Calculated properties

HSE06 predicts that KCsS3 (No. 36) has a computed band gap of 2.27 eV.
r²SCAN+D4 gives HgHCl (P4/nmm) a net magnetic moment of 0.00 μB/atom.
PET-OMAD-S (machine-learned potential) predicts that SnAgMgLi (No. 216) has a formation energy of -0.29 eV/atom.
r2SCAN predicts that Na3PO4 (Pmn21) has a volume of 13.6 Å³/atom.
PBE gives Ir3NiLa2 (No. 166) a density of 13.58 g/cm³, an energy above competing phases of -16 meV/atom, a cohesive energy of 6.51 eV/atom and a states at Fermi level of 0.63 per eV per atom.
a learned potential, harmonic, on a structure that the potential relaxed and DFT didn't gives AuK2CsTe2 (No. 63) (element: Cs) a lowest optical phonon at Γ (negative if imaginary) by a learned potential of -4 cm⁻¹, a highest phonon at Γ without the LO shift by a learned potential of 203 cm⁻¹, a lowest phonon among the waves that double the cell (negative if imaginary) by a learned potential of -11 cm⁻¹, a most imaginary phonon (negative, or 0 if there is none) by a learned potential of -11 cm⁻¹ and a top of the phonon spectrum by a learned potential of 207 cm⁻¹.
As measured, MnSO4 (α, Cmcm) has a density of 3.46 g/cm³ (X-ray density, from lattice constants). PBE gives MnSO4 (No. 141) a density of 3.57 g/cm³, an energy above competing phases of 65 meV/atom and a cohesive energy of 4.58 eV/atom.
PBE predicts that a film, in (110) orientation, of PtNi (around 8 Å thick, {100} surface in the parent cubic setting) has a density of states within about 0.2 eV of the Fermi level of 1.597 states/eV per atom, a spin polarisation near the Fermi level of -46.52 % and a largest spin moment on one atom of 0.793 μB.